Simulation summary

With r2SCAN+rVV10, we obtain for amorphous Hf42Al22La19Zr17 oxide (remark: a learned potential made the glass) a vibrational entropy at 300 K of 2.36 k_B per atom and a zero-point energy per atom of 68.9 meV atom⁻¹.
Calculations on amorphous 42.7La2O3·16.2Ta2O5·29.1HfO2·12Bi2O3 with r2SCAN+rVV10 (remark: a learned potential made the glass) yield a vibrational entropy at 300 K of 2.95 k_B per atom and a zero-point energy per atom of 57.2 meV atom⁻¹.
Calculations on amorphous Fe77P16C7 with r²SCAN (remark: a learned potential made the glass) yield a vibrational entropy at 300 K of 3.26 k_B per atom and a zero-point energy per atom of 43.4 meV atom⁻¹.
With r2SCAN+rVV10, we obtain for amorphous Si78B12Al10 oxide (remark: a learned potential made the glass; the cells have voids) a vibrational entropy at 300 K of 1.70 k_B per atom and a zero-point energy per atom of 106 meV atom⁻¹.
Calculations on amorphous 51HfO2·27TiO2·22SiO2 with r2SCAN+rVV10 (remark: a learned potential made the glass) yield a vibrational entropy at 300 K of 2.16 k_B per atom and a zero-point energy per atom of 77.9 meV atom⁻¹.
Calculations on a-Zr24.7Al6.6Hf5.4La1.9O38N23.3 with r2SCAN+rVV10 (remark: a learned potential made the glass) yield a vibrational entropy at 300 K of 2.25 k_B per atom and a zero-point energy per atom of 70.7 meV atom⁻¹.
With r2SCAN+rVV10, we obtain for amorphous 80ZnO·20HfO2 (remark: a learned potential made the glass) a vibrational entropy at 300 K of 2.81 k_B per atom and a zero-point energy per atom of 59.0 meV atom⁻¹.
With r2SCAN+rVV10, we obtain for a-Ge17Te28Se55 (remark: a learned potential made the glass) a vibrational entropy at 300 K of 5.29 k_B per atom and a zero-point energy per atom of 24.3 meV atom⁻¹.